## Rh3Co in Pm-3m, -0.75% uniaxial strain along [110]
PBEsol+DMFT results
Sommerfeld parameter γ: 25.204 mJ/(mol K²)

## yttrium ruthenium silicide Y3RuSi2 in Pnma, orthorhombic
DFT (r2SCAN) results
energy above hull (E_hull): 52 meV/atom
E_coh per atom: 5.42 eV/atom
electronic DOS g(EF): 0.51 per eV per atom
band value of the electronic specific heat coefficient: 7.26 mJ/(mol K²)
density: 5.20 g/cc

## barium strontium niobium oxide Ba3SrNb2O9 in P6_3/m, hexagonal
DFT (r2SCAN) results
lattice vibrational entropy at 50 K: 51 J/(mol K)
lattice vibrational entropy at 100 K: 138 J/(mol K)
lattice vibrational entropy at 200 K: 288 J/(mol K)
lattice vibrational entropy at 298 K: 402 J/(mol K)
lattice vibrational entropy at 600 K: 636 J/(mol K)
lattice vibrational entropy at 1000 K: 820 J/(mol K)

## a-La2O3–TiO2–HfO2 (23.5 mol% La2O3, 40.7 mol% TiO2, 35.8 mol% HfO2)
r²SCAN+rVV10 results
remark: a learned potential made the glass
phonon contribution to the entropy at 300 K: 2.57 k_B per atom
ZPVE: 64.0 meV/atom

## Sc2SbSe in Pnma, orthorhombic
DFT (r2SCAN) results
energy above hull (E_hull): 0.0 meV/atom
E_coh per atom: 4.78 eV/atom
electronic DOS g(EF): 0.43 per eV per atom
band value of the electronic specific heat coefficient: 4.04 mJ/(mol K²)
density: 5.16 g/cc
ΔHf (incl. SOC): -1.493 eV/atom

## antimony pentoxide (Sb2O5) in C2/c, monoclinic
DFT (r2SCAN) results
constant-volume heat capacity at 50 K: 14.0 J/(mol K)
constant-volume heat capacity at 100 K: 45.5 J/(mol K)
constant-volume heat capacity at 200 K: 96.6 J/(mol K)
constant-volume heat capacity at 298 K: 126.0 J/(mol K)
constant-volume heat capacity at 600 K: 158.9 J/(mol K)
constant-volume heat capacity at 1000 K: 168.7 J/(mol K)
experiment: heat capacity = 117.7 J/(mol K)

## zinc arsenide ZnAs4 in P2_1/c, monoclinic
DFT (r2SCAN) results
energy above hull (E_hull): 76 meV/atom
E_coh per atom: 2.65 eV/atom
electronic DOS g(EF): 0.03 per eV per atom
band value of the electronic specific heat coefficient: 0.35 mJ/(mol K²)
density: 5.51 g/cc

## calcium antimonide Ca5Sb3 in P6_3/mcm, hexagonal
r²SCAN+rVV10 results
constant-volume heat capacity at 50 K: 79.2 J/(mol K)
constant-volume heat capacity at 100 K: 146.4 J/(mol K)
constant-volume heat capacity at 200 K: 183.2 J/(mol K)
constant-volume heat capacity at 298 K: 192.0 J/(mol K)
constant-volume heat capacity at 600 K: 197.6 J/(mol K)
constant-volume heat capacity at 1000 K: 199.2 J/(mol K)

## strontium thiogallate (SrGa2S4) in Fddd, orthorhombic
DFT (r2SCAN) results
constant-volume heat capacity at 50 K: 43.4 J/(mol K)
constant-volume heat capacity at 100 K: 93.1 J/(mol K)
constant-volume heat capacity at 200 K: 141.4 J/(mol K)
constant-volume heat capacity at 298 K: 157.5 J/(mol K)
constant-volume heat capacity at 600 K: 170.1 J/(mol K)
constant-volume heat capacity at 1000 K: 172.9 J/(mol K)

## nickel silver indium antimonide Ni3Ag6InSb in Cm, monoclinic, -1% uniaxial strain along [010]
PBEsol+DMFT results
Sommerfeld parameter γ: 20.55 mJ/(mol K²)

## corundum-type indium oxide (In2O3) in R-3c, rhombohedral
DFT (r2SCAN) results
lattice vibrational entropy at 50 K: 6.5 J/(mol K)
lattice vibrational entropy at 100 K: 25.5 J/(mol K)
lattice vibrational entropy at 200 K: 67.5 J/(mol K)
lattice vibrational entropy at 298 K: 104.0 J/(mol K)
lattice vibrational entropy at 600 K: 180.5 J/(mol K)
lattice vibrational entropy at 1000 K: 242.0 J/(mol K)
experiment: standard entropy = 107.95 J/(mol K) (α, 298 K)

## V-Co-Sn compound V6CoSn in Pm-3, cubic
DFT (r2SCAN) results
energy above hull (E_hull): 110 meV/atom
E_coh per atom: 4.55 eV/atom
electronic DOS g(EF): 1.10 per eV per atom
band value of the electronic specific heat coefficient: 20.80 mJ/(mol K²)
density: 7.28 g/cc
ΔHf (incl. SOC): -0.044 eV/atom